{"formula": "TiICl2", "sg": "Amm2", "xc": "r2SCAN+U+rVV10", "unit cell volume (16 atoms) [Å³]": 483.8}